formula; symmetry; system; functional; result
Sn8Te7S; R3m; -; Boltzmann equation in r2SCAN+rVV10; mean width of the phonons, as a share of their frequency, at 300 K by the Boltzmann equation in r2SCAN 3.33 %
GeSi7O16; P3121; -; Boltzmann equation in r2SCAN; mean width of the phonons, as a share of their frequency, at 300 K by the Boltzmann equation in r2SCAN 1.80 %
Be3CoS4; P-43m; temperature: 300; Boltzmann equation in r2SCAN; "mean width of the phonons, as a share of their frequency, at 300 K by the Boltzmann equation in r2SCAN 0.39 %; share of the lattice thermal conductivity that is tunnelling between modes at 300 K by the Boltzmann equation in r2SCAN 0.49 %"